[r2SCAN+rVV10 with HSE06 band edges] cubic MgS(100)/cubic CdS(100): valence band lineup (MgS measured from CdS) = -0.403 eV, conduction band lineup (MgS measured from CdS) = 1.32 eV
[r2SCAN+rVV10 with HSE06 band edges] I23 Bi12SiO20(110) on Fm-3m Na2Te(110): valence band lineup (Bi12SiO20 measured from Na2Te) = -0.808 eV, conduction band lineup (Bi12SiO20 measured from Na2Te) = -0.158 eV
[r2SCAN+rVV10 with HSE06 band edges] P3221 SiO2(10-10) on Pna21 CdP2(010): valence band lineup (SiO2 measured from CdP2) = -3.68 eV, conduction band lineup (SiO2 measured from CdP2) = 2.07 eV
[r2SCAN+rVV10 with HSE06 band edges] rhombohedral InSe(0001)/hexagonal InGaO3(0001): valence band lineup (InSe measured from InGaO3) = 2.09 eV, conduction band lineup (InSe measured from InGaO3) = -0.0804 eV
[r2SCAN+rVV10 with HSE06 band edges] cubic PbTe(110)/hexagonal BeO(11-20): valence band lineup (PbTe measured from BeO) = 3.79 eV
[r2SCAN+rVV10 with HSE06 band edges] Fm-3m ZrO2(110) on Fd-3m Si(100): valence band lineup (ZrO2 measured from Si) = -3.96 eV, conduction band lineup (ZrO2 measured from Si) = -0.0765 eV; vs experimental value: the interface of Si with ZrO2: valence band offset = 2.95 eV (in size, XPS), conduction band offset = 2 eV (ZrO2's edge is the higher, film, about 1.2 nm SiO2 layer at interface, electron photoinjection)
[r2SCAN+rVV10 with HSE06 band edges] trigonal CaI2(0001)/monoclinic Ba2Bi2O5(10-1): valence band lineup (CaI2 measured from Ba2Bi2O5) = -2.15 eV, conduction band lineup (CaI2 measured from Ba2Bi2O5) = -0.603 eV
[r2SCAN+rVV10 with dielectric-dependent hybrid r2SCAN band edges] F-43m CdSe(110) on F-43m ZnTe(110): valence band lineup (CdSe measured from ZnTe) = -0.92 eV; vs experimental value: the interface of CdSe with ZnTe (zincblende): valence band offset = 0.64 eV (ZnTe's edge is the higher)
[r2SCAN+rVV10 with HSE06 band edges] cubic ZnSe2(100)/cubic KCl(100): valence band lineup (ZnSe2 measured from KCl) = 2.35 eV, conduction band lineup (ZnSe2 measured from KCl) = -2.59 eV
[r2SCAN+rVV10 with HSE06 band edges] tetragonal AgGaSe2(110)/tetragonal AgAlSe2(110), coincidence cell 3 (remark: this method missed its lab check): valence band lineup (AgGaSe2 measured from AgAlSe2) = 0.32 eV, conduction band lineup (AgGaSe2 measured from AgAlSe2) = -0.60 eV
[r2SCAN+rVV10 with HSE06 band edges] tetragonal SnO(001)/orthorhombic Ta3N5(110): valence band lineup (SnO measured from Ta3N5) = 1.73 eV, conduction band lineup (SnO measured from Ta3N5) = -0.27 eV
[r2SCAN+rVV10 with HSE06 band edges] trigonal AlPO4(0001)/hexagonal MoSe2(0001): valence band lineup (AlPO4 measured from MoSe2) = -3.18 eV, conduction band lineup (AlPO4 measured from MoSe2) = 3.26 eV
[r2SCAN+rVV10 with HSE06 band edges] cubic Ge(110)/tetragonal ZnSnAs2(110) (remark: not checked against measurements): valence band lineup (Ge measured from ZnSnAs2) = 0.39 eV, conduction band lineup (Ge measured from ZnSnAs2) = 0.41 eV
[r2SCAN+rVV10 with HSE06 band edges] Pnma Sr3GeO(010) on I41/a ZrGeO4(001): valence band lineup (Sr3GeO measured from ZrGeO4) = 4.98 eV, conduction band lineup (Sr3GeO measured from ZrGeO4) = -0.18 eV
[HSE06] cubic SiGe(110)/tetragonal Ga2AsP(112) [zincblende (110)], coincidence cell 2 (remark: not checked against measurements): valence band lineup (SiGe measured from Ga2AsP) = 0.51 eV, conduction band lineup (SiGe measured from Ga2AsP) = -0.23 eV
[r2SCAN+rVV10 with HSE06 band edges] F-43m CdTe(110) on I-42d AgGaSe2(101): valence band lineup (CdTe measured from AgGaSe2) = 0.365 eV, conduction band lineup (CdTe measured from AgGaSe2) = 0.268 eV
[r2SCAN+rVV10 with HSE06 band edges] I-42m Cu2CdGeTe4(001) on P63/mmc MoTe2(0001): valence band lineup (Cu2CdGeTe4 measured from MoTe2) = 0.701 eV, conduction band lineup (Cu2CdGeTe4 measured from MoTe2) = 0.0175 eV
[r2SCAN+rVV10 with HSE06 band edges] cubic GeTe(100)/orthorhombic In4Se3(010): valence band lineup (GeTe measured from In4Se3) = 0.583 eV, conduction band lineup (GeTe measured from In4Se3) = 0.241 eV
[r2SCAN+rVV10 with HSE06 band edges] rhombohedral CsGeI3(11-20)/cubic Si(100): valence band lineup (CsGeI3 measured from Si) = 0.195 eV, conduction band lineup (CsGeI3 measured from Si) = 0.148 eV
[r2SCAN+rVV10 with dielectric-dependent hybrid r2SCAN band edges] orthorhombic LaInO3(100)/cubic BaSnO3(110) (remark: this method missed its lab check): valence band lineup (LaInO3 measured from BaSnO3) = 0.49 eV, conduction band lineup (LaInO3 measured from BaSnO3) = 2.15 eV; vs experimental value: the interface of BaSnO3 with LaInO3 (perovskite): conduction band offset = 1.6 eV (in size, approximate)
[r2SCAN+rVV10 with HSE06 band edges] Pnma Ca2Sn(100) on P42/mnm SnO2(100): valence band lineup (Ca2Sn measured from SnO2) = 3.85 eV, conduction band lineup (Ca2Sn measured from SnO2) = 1.38 eV
[HSE06] tetragonal InGaP2(100) [zincblende (110)]/tetragonal AlGaAs2(112) [zincblende (110)], coincidence cell 4 (remark: not checked against measurements): valence band lineup (InGaP2 measured from AlGaAs2) = -0.12 eV, conduction band lineup (InGaP2 measured from AlGaAs2) = -0.09 eV
[r2SCAN+rVV10 with HSE06 band edges] F-43m AlSb(110) on Fd-3m La2Zr2O7(110): valence band lineup (AlSb measured from La2Zr2O7) = 3.15 eV, conduction band lineup (AlSb measured from La2Zr2O7) = -0.85 eV
[r2SCAN+rVV10 with HSE06 band edges] double perovskite Ca3WO6(10-1)/tetragonal AlInAs2(112) [zincblende (110)]: valence band lineup (Ca3WO6 measured from AlInAs2) = -3.18 eV, conduction band lineup (Ca3WO6 measured from AlInAs2) = 0.05 eV